{"formula": "Hf3BN2", "sg": "Immm", "xc": "SOGGA", "unit cell volume (Z = 2) [Å³]": 143.8}
{"formula": "CrReO6", "sg": "P4/mmm", "xc": "r2SCAN", "conventional cell volume (Z = 1) [Å³]": 99.21}
{"formula": "NaSr3GaSbAsTe2", "sg": "P21/c", "xc": "r2SCAN+rVV10", "volume of the conventional unit cell [Å³]": 1140, "number of formula units Z": 4}
{"formula": "diamond cubic Si", "xc": "LDA", "volume of the conventional unit cell [Å³]": 158.0, "number of atoms in the cell": 8}
{"formula": "RbKTe", "sg": "P4/nmm", "xc": "HSE06", "unit cell volume (Z = 2) [Å³]": 269.7, "volume per atom [Å³]": 44.95}
{"formula": "Ir8PdPt", "sg": "P4/m", "xc": "r2SCAN+SOC", "unit cell volume [Å³]": 143.8, "number of formula units Z": 1, "volume per atom [Å³]": 14.38}
{"formula": "La4Rh4PbSi3", "sg": "I4mm", "xc": "r2SCAN+SOC", "unit cell volume (Z = 2) [Å³]": 540.7}
{"formula": "Rb2In2(Te4O10)(TeO3)2", "sg": "P-1", "xc": "MS2", "volume of the unit cell [Å³]": 458.6, "number of atoms in the cell": 26}
{"formula": "pyrite IrTe2", "xc": "r2SCAN", "unit cell volume (12 atoms) [Å³]": 274.9}
{"formula": "TaMo2ReS8", "sg": "Pmm2", "xc": "r2SCAN+D3(BJ)", "volume of the unit cell [Å³]": 216.8, "number of formula units Z": 1}
{"formula": "Rb4PaPu3S8", "sg": "R-3m", "xc": "r2SCAN+rVV10", "unit cell volume (hexagonal axes) [Å³]": 1366, "number of atoms in the cell": 48, "volume per atom [Å³]": 28.46}
{"formula": "ZnLuAlTe4", "sg": "I-4", "xc": "BEEF-vdW", "unit cell volume [Å³]": 506.6, "number of atoms in the cell": 14, "volume per atom [Å³]": 36.18}
{"formula": "La3LuO6", "sg": "Cm", "xc": "r2SCAN", "volume of the conventional unit cell [Å³]": 311.5, "number of formula units Z": 2}
{"formula": "4H diamond (C)", "sg": "P63/mmc", "xc": "PET-OMat-S (machine-learned potential)", "cell volume (8 atoms) [Å³]": 45.76, "volume per atom [Å³]": 5.721}
{"formula": "HgSO4", "sg": "Pmn21", "xc": "LDA", "unit cell volume (Z = 2) [Å³]": 146.4, "volume per atom [Å³]": 12.20}
{"formula": "Sr7Mg5Si8O28", "sg": "Cm", "xc": "MS2", "unit-cell volume (Z = 2) [Å³]": 1299}
{"formula": "Cs4GaTaCl12", "sg": "R-3m", "xc": "PBEsol", "unit cell volume (hexagonal axes) [Å³]": 1649, "number of atoms in the cell": 54, "volume per atom [Å³]": 30.53}
{"formula": "AlAsO4", "sg": "P3221", "xc": "PBE", "unit-cell volume [Å³]": 262.4, "number of atoms in the cell": 18}
{"formula": "As2SSe2", "sg": "R-3m", "xc": "rVV10", "unit cell volume (hexagonal axes, Z = 3) [Å³]": 348.7}
{"formula": "InGaN2", "sg": "R-3m", "xc": "r2SCAN+D3(BJ)", "conventional cell volume (hexagonal axes) [Å³]": 130.4, "number of formula units Z": 3}
{"formula": "ScNbN2", "sg": "P3m1", "xc": "r2SCAN", "volume of the unit cell (Z = 4) [Å³]": 176.0, "volume per atom [Å³]": 11.00}
{"formula": "MgLa2InN", "sg": "P4/mmm", "xc": "PET-OMat-S (machine-learned potential)", "cell volume V [Å³]": 120.6, "number of formula units Z": 1}
{"formula": "MgNb", "sg": "Pm-3m", "xc": "r2SCAN", "unit cell volume (2 atoms) [Å³]": 37.56}
{"formula": "Cu2HfTe2Se", "sg": "C2/m", "xc": "r2SCAN", "conventional cell volume (Z = 4) [Å³]": 558.2}